DFT results

* HgCd₃S₄ (space group R3m): DFT-HSE06 unit cell volume (hexagonal axes) 616.7 Å³, number of formula units Z 3, volume per atom 25.69 Å³
* Fe₂PtCo (space group Pmmm): PET-OMat-S (machine-learned potential) cell volume (4 atoms) 50.99 Å³
* Nb7NiSi8 (space group Pm): DFT-PBEsol unit-cell volume 236.3 Å³, number of formula units Z 1
* AlBP2 (space group Cm): DFT-PBEsol volume of the conventional unit cell (Z = 4) 250.2 Å³